{"compound": "FrScS2", "space_group": "R-3m", "method": "r2SCAN+rVV10 shifted to the HSE06 gap", "refractive index at long wavelengths": 2.36, "electronic permittivity": 5.58, "refractive index at 589 nm": 2.52, "birefringence at long wavelengths": 0.078, "birefringence at 589 nm": 0.102, "onset of direct absorption at 1 per μm [eV]": 3.13}
{"compound": "C17H19IrOS", "space_group": "P-1", "method": "r2SCAN+rVV10", "mean electron mass [m_e]": 22.00}
{"compound": "Sr3LuRhO6", "space_group": "R-3c", "method": "DFT (r2SCAN)", "field gradient Vzz (Sr) [×10²¹ V/m²]": 4.22, "field gradient's asymmetry (Sr)": 0.11, "quadrupole coupling size (Sr) [MHz]": 31.1, "highest NQR line (Sr) [MHz]": 5.18, "field gradient Vzz (Lu) [×10²¹ V/m²]": -33.1, "field gradient's asymmetry (Lu)": 0.00}
{"compound": "Au4GaAl", "space_group": "P21/c", "method": "DFT (r2SCAN)", "interband ε2 (0.5 eV)": 72, "interband ε2 (0.75 eV)": 39, "interband ε2 (1 eV)": 27, "interband ε2 (1.25 eV)": 31, "interband ε2 (1.5 eV)": 30, "interband ε2 (2 eV)": 19}
{"compound": "SrCa2Pd6Pt3", "space_group": "R-3m", "method": "DFT (r2SCAN)", "states at the Fermi level [per eV per atom]": 0.69}
{"compound": "Y3Zn4Si4", "space_group": "Immm", "method": "DFT (r2SCAN)", "mean energy of a set of vacancies [eV]": -0.14}
{"compound": "BaRhO6I", "space_group": "P312", "system": "under 5 GPa", "method": "DFT-PBEsol", "remark": "doubtful: two programs disagree under PBEsol", "mean electron mass [m_e]": 1.48}
{"compound": "SmCoGa4", "space_group": "Cmcm", "method": "DFT (r2SCAN)", "elastic constant (C11) [GPa]": 184, "elastic constant (C12) [GPa]": 48.9, "elastic constant (C13) [GPa]": 74.8, "elastic constant (C22) [GPa]": 160, "elastic constant (C23) [GPa]": 60.9, "elastic constant (C33) [GPa]": 157}
{"compound": "MgTiIrAl", "space_group": "F-43m", "method": "vdW-DF-cx", "volume [Å³/atom]": 15.0}
{"compound": "WAl12(100) slab", "space_group": "Im-3", "system": "4 Al termination above WAl4", "method": "DFT (r2SCAN)", "outer atoms move out from slab middle (Al) [Å]": -0.21}
{"compound": "K3ScP2", "space_group": "Ibam", "method": "r2SCAN+rVV10", "energy above hull [meV/atom]": 0.0, "cohesive energy [eV/atom]": 3.18, "density [g/cm³]": 1.99}
{"compound": "C14H11CdClN4S", "space_group": "P-1", "method": "r2SCAN+rVV10", "elastic constant (C45) [GPa]": -2.7, "elastic constant (C46) [GPa]": 0.7, "elastic constant (C56) [GPa]": 0.1}
{"compound": "Mg2B", "space_group": "R3m", "method": "DFT (r2SCAN)", "mean Bader charge (Mg) [e]": 0.60, "mean Bader charge (B) [e]": -1.08}
{"compound": "Ba3CoMn2O9", "space_group": "C2/m", "method": "r2SCAN+U", "elastic constant (C46) [GPa]": 3.5}
{"compound": "Ca2NbN3", "space_group": "C2/c", "method": "hybrid DFT (HSE06)", "electronic permittivity": 5.62, "refractive index": 2.37, "birefringence": 0.334, "reflectance below the gap": 0.165, "electronic polarisability [Å³ per formula unit]": 13.3}
{"compound": "C18H14N4O6Zn", "space_group": "P-1", "method": "r2SCAN+rVV10", "mean Bader basin volume (Zn) [Å³]": 9.2, "mean Bader basin volume (C) [Å³]": 9.4, "mean Bader basin volume (O) [Å³]": 16.6, "mean Bader basin volume (N) [Å³]": 12.4, "mean Bader basin volume (H) [Å³]": 4.6}